Calculated properties

* ZrCo2Al5 [I4/mmm]: r2SCAN meta-GGA Drude plasma frequency 3.30 eV, Fermi-surface rms average of vF 3.89 ×10⁵ m/s, bulk resistivity × electron mean free path 18.9 ×10⁻¹⁶ Ω m², smallest intraband plasma frequency 2.35 eV, maximum plasma frequency 3.68 eV, best-axis ρλ 15.3 ×10⁻¹⁶ Ω m²
* Ag₁₁In₉ [P2/m]: r2SCAN meta-GGA Drude plasma frequency 5.54 eV, Fermi-surface rms average of vF 9.45 ×10⁵ m/s, bulk resistivity × electron mean free path 16.1 ×10⁻¹⁶ Ω m², smallest intraband plasma frequency 4.72 eV, maximum plasma frequency 6.41 eV, best-axis ρλ 12.7 ×10⁻¹⁶ Ω m²
* La₂Pd₃Ga₄Al [P-4m2]: r2SCAN meta-GGA Drude plasma frequency 4.21 eV, Fermi-surface rms average of vF 5.21 ×10⁵ m/s, bulk resistivity × electron mean free path 15.3 ×10⁻¹⁶ Ω m², smallest intraband plasma frequency 2.79 eV, maximum plasma frequency 4.76 eV, best-axis ρλ 12.0 ×10⁻¹⁶ Ω m²
* La₂NiPd₃Sb₄ [P-4m2]: r2SCAN meta-GGA Drude plasma frequency 3.68 eV, Fermi-surface rms average of vF 5.55 ×10⁵ m/s, bulk resistivity × electron mean free path 21.4 ×10⁻¹⁶ Ω m², smallest intraband plasma frequency 2.82 eV, maximum plasma frequency 4.04 eV, best-axis ρλ 17.7 ×10⁻¹⁶ Ω m²
* Cu₃Ag [C2/m]: r2SCAN meta-GGA Drude plasma frequency 8.72 eV, Fermi-surface rms average of vF 11.7 ×10⁵ m/s, bulk resistivity × electron mean free path 7.64 ×10⁻¹⁶ Ω m², smallest intraband plasma frequency 8.59 eV, maximum plasma frequency 8.86 eV, best-axis ρλ 7.42 ×10⁻¹⁶ Ω m²
* Ni₆Zn₅Ge [Cmmm]: r2SCAN meta-GGA Drude plasma frequency 5.71 eV, Fermi-surface rms average of vF 5.23 ×10⁵ m/s, bulk resistivity × electron mean free path 8.81 ×10⁻¹⁶ Ω m², smallest intraband plasma frequency 4.50 eV, maximum plasma frequency 6.33 eV, best-axis ρλ 7.23 ×10⁻¹⁶ Ω m²
* millerite (NiS) [R3m]: r2SCAN meta-GGA Drude plasma frequency 3.02 eV, Fermi-surface rms average of vF 3.52 ×10⁵ m/s, bulk resistivity × electron mean free path 20.4 ×10⁻¹⁶ Ω m², smallest intraband plasma frequency 1.34 eV, maximum plasma frequency 4.88 eV, best-axis ρλ 8.18 ×10⁻¹⁶ Ω m²
* TiTa6C3S6 [C2/m]: r2SCAN meta-GGA Drude plasma frequency 3.47 eV, Fermi-surface rms average of vF 4.86 ×10⁵ m/s, bulk resistivity × electron mean free path 23.5 ×10⁻¹⁶ Ω m², smallest intraband plasma frequency 1.40 eV, maximum plasma frequency 4.13 eV, best-axis ρλ 17.1 ×10⁻¹⁶ Ω m²